First-principles data

formula; symmetry; functional; unscreened plasma frequency [eV]; √⟨v_F²⟩ [×10⁵ m/s]; λ × ρ0 [×10⁻¹⁶ Ω m²]; min. plasma freq. [eV]; maximum plasma frequency [eV]; ρ0λ along the best axis [×10⁻¹⁶ Ω m²]
Pd12Ga3Sn; P4/mmm; r2SCAN; 3.93; 3.55; 13.2; 3.52; 4.12; 11.9